First-principles data

We ran DFT-PBE on IrPtO4 [P-421m] and found that its cell volume (Z = 2) is 133.6 Å³ and its volume per atom is 11.14 Å³. When TaK$_{2}$Br$_{6}$ [#225] is calculated with DFT-PBEsol, the cell volume (Z = 4) is 1100 Å³ and the volume per atom is 30.55 Å³. When Na4CrO4 [P-1] is calculated with DFT-r2SCAN, the cell volume is 242.5 Å³, the number of formula units Z is 2 and the volume per atom is 13.47 Å³. We ran PET-MAD-S 1.6 (machine-learned potential) on NiPtZr$_{2}$Si$_{4}$ [#36] and found that its cell volume is 505.1 Å³ and its number of formula units Z is 4. When Ga$_{3}$AlNiCe [#63] is calculated with DFT-HSE06, the cell volume (24 atoms) is 409.4 Å³. We ran DFT-r2SCAN on ZnIrNiTa [#119] and found that its cell volume (8 atoms) is 110.9 Å³. When ScMgFe3Co [R3m] is calculated with DFT-r2SCAN, the cell volume (hexagonal axes) is 256.3 Å³ and the number of formula units Z is 3. We ran PET-OMAD-S (machine-learned potential) on In$_{6}$PAs$_{4}$Sb [#25] and found that its cell volume is 344.9 Å³ and its number of formula units Z is 1. We ran DFT-PBEsol on AlCsS$_{2}$ [#15] and found that its cell volume (Z = 4) is 480.6 Å³ and its volume per atom is 30.04 Å³. When Cd$_{3}$SbI$_{3}$ [#6] is calculated with DFT-r2SCAN, the cell volume (Z = 1) is 291.2 Å³. We ran SevenNet-0 (machine-learned potential) on AgAuPt$_{2}$ [#25] and found that its cell volume (4 atoms) is 66.72 Å³. We ran r2SCAN+D4 on Zn$_{2}$Hg$_{3}$Te$_{5}$ [#44] and found that its cell volume is 641.6 Å³ and its number of formula units Z is 2.